Task: estimate the r2SCAN+rVV10 result for MgRhBi (space group F-43m).
Answer: formation energy from the elements -0.33 eV atom⁻¹

Task: estimate the DFT (r2SCAN) result for Sr3MnN4 (space group P1).
Answer: μ_0M_s 0.088 T and spin polarization ratio at the Fermi level 100 %

Task: estimate the phonons alone in r2SCAN, at 300 K result for ZrNb2 (space group P-3m1).
Answer: mean free path of conduction electrons at 300 K with the r2SCAN meta-GGA 1.5 nm

Task: estimate the r2SCAN+DMFT at 600 K with a fixed double counting, paramagnetic result for K3MgHf2Ti2Te10 (space group P-1) (double counting: fixed, bands: r2scan, kelvin: 600).
Answer: DMFT bandgap Eg in the PM phase 0.0 eV, largest long-time local moment (z component, paramagnetic DMFT) 0.50 Bohr magnetons and maximum DMFT instantaneous local moment √⟨m_z²⟩ 1.50 Bohr magnetons

Task: estimate the DFT (PBEsol) result for LiMgGa10O16 (space group C2221).
Answer: formation energy from the elements -1.99 eV atom⁻¹

Q: What does r2SCAN+rVV10 with HSE06 band edges give for Fd-3m ZnAl2O4(111) on P63/mmc MgMoN2(0001)?
A: The valence band discontinuity ΔEv (positive if higher in ZnAl2O4) is -4.29 eV and the conduction band discontinuity ΔEc (positive if higher in ZnAl2O4) is 0.47 eV.

Task: estimate the DFT (r2SCAN) result for Nb2VMo8 (space group P1).
Answer: Im ε_inter at ħω = 3 eV 22 and Im ε_inter at ħω = 5 eV 18

Task: estimate the DFT (r2SCAN) result for Ba2Ga3Si (space group P-6m2).
Answer: resistivity–mean free path product along the worst axis 141 ×10⁻¹⁶ Ω m²

Task: estimate the SevenNet-0+D3(BJ) (machine-learned potential) result for CsHg4P2As (space group P4/mmm).
Answer: compression modulus 26 GPa

Task: estimate the DFT (r2SCAN) result for Ni6CuSn (space group P-6m2).
Answer: shortest Ni–Ni distance 2.42 Å, distance between the nearest nickel and copper atoms 2.54 Å and distance between the nearest nickel and tin atoms 2.56 Å

Q: What does DFT (r2SCAN) give for Sr2AgAu6Al (space group C2/m)?
A: The mean Bader atomic volume of strontium is 20.3 Å³, the mean Bader atomic volume of silver is 21.5 Å³, the mean Bader atomic volume of gold is 27.8 Å³ and the mean Bader atomic volume of aluminum is 7.3 Å³.

Task: estimate the DFT (r2SCAN) result for TiW2C3 (space group R-3m).
Answer: formation energy from the elements -0.38 eV atom⁻¹

Task: estimate the r2SCAN+rVV10 result for K2PdBr2Cl2 (space group Cmmm).
Answer: electron density-of-states effective mass 1.2 mₑ, conduction-band effective DOS at 300 K 3.5e+19 cm⁻³, splitting between the lowest and second-lowest conduction bands 4.22 eV, hole effective mass 3.7 mₑ, hole DOS mass mdh 6.0 mₑ and effective density of states at the valence band edge at 300 K 3.7e+20 cm⁻³

Task: estimate the DFT (r2SCAN) result for YSc2Ga6 (space group P6/mmm).
Answer: density of states at the Fermi level 0.36 per eV per atom

Task: estimate the r2SCAN+rVV10 result for Ra4UN4 (space group C2/m).
Answer: magnetization M 0.04 μ_B/atom

Q: What does r2SCAN+rVV10 give for RbTbSe2 (space group R-3m) (for T = 300 K)?
A: The phonon thermal conductivity in the a direction inside one 100 nm grain is 3.1 W m-1 K-1, the grain-interior phonon thermal conductivity parallel to b at 100 nm grain size is 3.1 W m-1 K-1 and the lattice thermal conductivity along the c axis within a single 100 nm grain is 1.6 W m-1 K-1.

Task: estimate the DFT (r2SCAN) result for the 193Ir Mössbauer spectrum of CsPaIrO6 (space group Imma).
Answer: Ir isomer shift relative to Ir metal 0.84 mm/s

Task: estimate the DFT (r2SCAN) result for Na2PdP2O7 (space group C2/c) (for T = 600 K).
Answer: lattice thermal conductivity (κl) along [100] 1.2 W m-1 K-1, lattice thermal conductivity κl in the b direction 1.0 W m-1 K-1 and lattice part of the thermal conductivity along c 1.3 W m-1 K-1

Task: estimate the MACE-MPA-0+D3(BJ) (machine-learned potential) result for BaSr3O3 (space group R3m).
Answer: modulus of rigidity (Hill average) 11.07 GPa, Young's modulus (Voigt–Reuss–Hill average) 29.19 GPa, highest zone-center phonon frequency of the computed cell 334.5 cm^-1, ΔH_mix relative to Ba4O3 (P-43m) and Sr4O3 (P-43m) 2.195 meV atom⁻¹, ν (Hill average) 0.318 and polycrystalline P-wave velocity 3.299 km/s

Q: What does HSE12s give for a neutral vacant Ga site in Sc2AgGa (space group P4/mmm) (32-atom simulation cell)?
A: The mean density of states in a window of roughly ±0.4 eV centred on EF is 0.540 states/eV per atom.

Q: What does r2SCAN+U give for Ag3UBr2Cl6 (space group C2/m)?
A: The electron effective mass me* along the b direction is 6.8 mₑ and the me*[001] is 40 mₑ.

Q: What does a dielectric-dependent hybrid+SOC give for a LaGaO3/Ag0.5K0.5TaO3 heterostructure, strained to SrTiO3 (001) (remark: this method failed a lab check: barrier for electrons)?
A: The conduction band discontinuity ΔEc (positive if higher in Ag0.5K0.5TaO3) is -1.919 eV.

Q: What does r2SCAN+D3(BJ) give for PbS2 (space group P42/nmc) (remark: doubtful: it relaxed to a cell whose proportions differ from the given one's by over 8%)?
A: The compression modulus is 31 GPa.

Task: estimate the PET-OMAD-S (machine-learned potential) result for Ba2ScHfO6 (space group Fm-3m).
Answer: polycrystalline P-wave velocity 5.923 km/s, isotropic aggregate VS 3.354 km/s and Debye temperature derived from elastic moduli 457.1 K

Q: What does DFT (PBEsol) give for Li3AgLu4S8 (space group P-3m1)?
A: The CBM effective mass is 0.47 mₑ.

Q: What does r2SCAN+rVV10 give for C4H6O2S4 (space group P-1)?
A: The formation energy from the elements is -0.28 eV atom⁻¹.

Q: What does r2SCAN with HSE06 band edges give for Cr at an interstitial site in rhombohedral BaTiO3 (space group R3m) (remark: further charges may be stable)?
A: The unpaired-electron count n_unp at a net charge of +6 is 0.00, the unpaired-electron count n_unp at a net charge of +5 is 1, the unpaired-electron count n_unp at a net charge of +4 is 2, the unpaired-electron count n_unp at a net charge of +3 is 3 and the unpaired-electron count n_unp at a net charge of +2 is 4.

Task: estimate the DFT (r2SCAN) result for Sc2MgCu (space group P4/mmm).
Answer: partial DOS of Sc 3d states at EF per eV and Sc atom 0.84 and partial DOS of Cu 3d states at EF per eV and Cu atom 0.12

Q: What does hybrid DFT (HSE06) give for Ag2In5Al (space group I4/mmm) (remark: doubtful: it includes the strain energy of another functional's geometry)?
A: The formation energy from the elements is 0.08 eV atom⁻¹.

Task: estimate the DFT (r2SCAN) result for HfZr2TiN (space group P4/mmm).
Answer: principal component of the electric field gradient at the nitrogen site -0.69 ×10²¹ V/m², asymmetry parameter of the electric field gradient at N 0.00, absolute value of eQV_zz/h at the nitrogen nucleus 0.342 MHz and highest NQR transition frequency for N 0.257 MHz

Q: What does HSE06+SOC give for electrons in Zn3BeS4 (space group R3m)?
A: The maximum power factor divided by relaxation time at 300 K is 7.4 ×10¹⁰ W/(m K² s) and the maximum power factor divided by relaxation time at 600 K is 24 ×10¹⁰ W/(m K² s).

Q: What does r2SCAN+rVV10 give for VSBr (space group Pmmn)?
A: The magnetization M is 0.67 μ_B/atom.